Calculated properties

| Crystal | Symmetry | Method | Shear modulus [GPa] | E-modulus [GPa] | Transverse contraction ratio | D<sub>calc</sub> [g/cc] | B [GPa] | Elastic anisotropy index Aᵁ |
|---|---|---|---|---|---|---|---|---|
| CrAgSrTe<sub>3</sub> | P2<sub>1</sub>/m | r2SCAN+rVV10 | 18.1 | 47.5 | 0.31 | 6.41 | 39.5 | 3.5 |
| HgP<sub>2</sub> | P-3m1 | r2SCAN+rVV10 | 16.5 | 42.7 | 0.29 | 6.36 | 28.3 | 19 |